{"compound": "K3RuO3", "space_group": "#63", "method": "r2SCAN shifted to the HSE06 gap", "calculated onset above band gap [eV]": 0.06, "onset of direct absorption at 10 per μm [eV]": 2.58, "direct absorption at 589 nm [per μm]": 0.00, "efficiency of an ideal solar cell 0.5 μm thick by direct absorption [%]": 7.2}
{"compound": "Ag3AsSe3", "space_group": "#15", "method": "r2SCAN shifted to the HSE06 gap", "calculated onset above band gap [eV]": 0.11, "onset of direct absorption at 10 per μm [eV]": 2.45, "direct absorption at 589 nm [per μm]": 0.45, "efficiency of an ideal solar cell 0.5 μm thick by direct absorption [%]": 18.9}
{"compound": "Li2LaNpO2Te2", "space_group": "#99", "method": "r2SCAN shifted to the HSE06 gap", "calculated onset above band gap [eV]": 0.05, "onset of direct absorption at 10 per μm [eV]": 3.17, "direct absorption at 589 nm [per μm]": 0.00, "efficiency of an ideal solar cell 0.5 μm thick by direct absorption [%]": 13.2}
{"compound": "LiAgPd2F8", "space_group": "#65", "method": "r2SCAN shifted to the HSE06 gap", "calculated onset above band gap [eV]": 0.09, "onset of direct absorption at 10 per μm [eV]": 1.50, "direct absorption at 589 nm [per μm]": 19, "efficiency of an ideal solar cell 0.5 μm thick by direct absorption [%]": 29.7}
{"compound": "PbIn2Cl4", "space_group": "#55", "method": "r2SCAN shifted to the HSE06 gap + spin-orbit coupling", "calculated onset above band gap [eV]": 0.23, "onset of direct absorption at 10 per μm [eV]": 3.56, "direct absorption at 589 nm [per μm]": 0.00, "efficiency of an ideal solar cell 0.5 μm thick by direct absorption [%]": 6.7}
{"compound": "Li3CeBi2Se6", "space_group": "#12", "method": "r2SCAN shifted to the HSE06 gap", "calculated onset above band gap [eV]": 1.34, "onset of direct absorption at 10 per μm [eV]": 4.17, "direct absorption at 589 nm [per μm]": 0.00, "efficiency of an ideal solar cell 0.5 μm thick by direct absorption [%]": 1.7}
{"compound": "Li3MoO4", "space_group": "#59", "method": "r2SCAN+U shifted to the HSE06 gap", "calculated onset above band gap [eV]": 0.07, "onset of direct absorption at 10 per μm [eV]": 3.18, "direct absorption at 589 nm [per μm]": 2.4, "efficiency of an ideal solar cell 0.5 μm thick by direct absorption [%]": 23.0}
{"compound": "Cs2NaZrI6", "space_group": "C2/m", "method": "r2SCAN+rVV10 shifted to the HSE06 gap", "calculated onset above band gap [eV]": 0.23, "onset of direct absorption at 10 per μm [eV]": 3.89, "direct absorption at 589 nm [per μm]": 0.22, "efficiency of an ideal solar cell 0.5 μm thick by direct absorption [%]": 11.1}
{"compound": "ordered Cs2Rb0.5Na0.5As", "space_group": "#187", "method": "r2SCAN+rVV10 shifted to the HSE06 gap", "calculated onset above band gap [eV]": 0.62, "onset of direct absorption at 10 per μm [eV]": 1.35, "direct absorption at 589 nm [per μm]": 47, "efficiency of an ideal solar cell 0.5 μm thick by direct absorption [%]": 7.4}
{"compound": "RbPbVBr6", "space_group": "#5", "method": "r2SCAN+U+rVV10 shifted to the HSE06 gap", "calculated onset above band gap [eV]": 0.02, "onset of direct absorption at 10 per μm [eV]": 2.29, "direct absorption at 589 nm [per μm]": 0.00, "efficiency of an ideal solar cell 0.5 μm thick by direct absorption [%]": 17.1}
{"compound": "CsPrZnTe3", "space_group": "#63", "method": "r2SCAN+rVV10 shifted to the HSE06 gap", "remark": "4f levels left out", "calculated onset above band gap [eV]": 0.18, "onset of direct absorption at 10 per μm [eV]": 2.67, "direct absorption at 589 nm [per μm]": 0.048, "efficiency of an ideal solar cell 0.5 μm thick by direct absorption [%]": 17.0}
{"compound": "Cu2P8Se3I2", "space_group": "#57", "method": "r2SCAN+rVV10 shifted to the HSE06 gap", "calculated onset above band gap [eV]": 0.16, "onset of direct absorption at 10 per μm [eV]": 2.70, "direct absorption at 589 nm [per μm]": 0.00, "efficiency of an ideal solar cell 0.5 μm thick by direct absorption [%]": 14.8}
{"compound": "EuAlH5", "space_group": "#19", "method": "r2SCAN shifted to the HSE06 gap", "calculated onset above band gap [eV]": 0.10, "onset of direct absorption at 10 per μm [eV]": 2.61, "direct absorption at 589 nm [per μm]": 0.00, "efficiency of an ideal solar cell 0.5 μm thick by direct absorption [%]": 15.1}
{"compound": "Tl2MoCl6", "space_group": "#139", "method": "r2SCAN+U+rVV10 shifted to the HSE06 gap", "calculated onset above band gap [eV]": 1.04, "onset of direct absorption at 10 per μm [eV]": 2.38, "direct absorption at 589 nm [per μm]": 0.48, "efficiency of an ideal solar cell 0.5 μm thick by direct absorption [%]": 10.1}
{"compound": "Fr2NpS3", "space_group": "#15", "method": "r2SCAN+rVV10 shifted to the HSE06 gap", "calculated onset above band gap [eV]": 0.28, "onset of direct absorption at 10 per μm [eV]": 2.36, "direct absorption at 589 nm [per μm]": 0.18, "efficiency of an ideal solar cell 0.5 μm thick by direct absorption [%]": 14.7}
{"compound": "KCe2CuS5", "space_group": "#140", "method": "r2SCAN shifted to the HSE06 gap", "calculated onset above band gap [eV]": 0.10, "onset of direct absorption at 10 per μm [eV]": 1.22, "direct absorption at 589 nm [per μm]": 44, "efficiency of an ideal solar cell 0.5 μm thick by direct absorption [%]": 27.7}